Computed values

rhombohedral Rb2K2HgP2 in #166 | r2SCAN+rVV10 | electrons per atom (filled shells, P 3p) 4.6 | band centre from the valence band top (filled shells, P 3p) -0.93 eV
amorphous As–Se–S (45 at.% As, 21 at.% Se and 34 at.% S) | r2SCAN+rVV10 (remark: a learned potential made the glass) | harmonic heat capacity (100 K) 0.251 J/(g K) | harmonic heat capacity (150 K) 0.312 J/(g K) | harmonic heat capacity (200 K) 0.346 J/(g K) | harmonic heat capacity (250 K) 0.365 J/(g K) | harmonic heat capacity (300 K) 0.377 J/(g K) | harmonic heat capacity (400 K) 0.389 J/(g K)
monoclinic CuTi2O2(PO4)2 (0 0 1) in #14, top layer Ti, then O | r²SCAN | moment within spheres of topmost atoms (Cu) 0.67 μB
monoclinic Cr5SnS8 in #8 | HSE06 | calculated band gap 0.00 eV
interface between Cu3Fe and a-ZrO2 | r2SCAN with HSE06 band edges (remark: a learned potential made the glass; doubtful) | hole barrier 3.83 eV
monoclinic Zr2O(AsO4)2 in #12 | r²SCAN | elastic constant (C11) 118 GPa | elastic constant (C12) 65.3 GPa | elastic constant (C13) 20.5 GPa | elastic constant (C22) 318 GPa | elastic constant (C23) 49.9 GPa | elastic constant (C33) 126 GPa
cubic Th2Ir2O7 in #227 | r²SCAN | density 11.06 g/cm³ | energy above competing phases 291 meV/atom | cohesive energy 6.57 eV/atom
orthorhombic InGa2Sn in #59 | r²SCAN | interband ε2 (0.5 eV) 181 | interband ε2 (0.75 eV) 88 | interband ε2 (1 eV) 56 | interband ε2 (1.25 eV) 42 | interband ε2 (1.5 eV) 36 | interband ε2 (2 eV) 20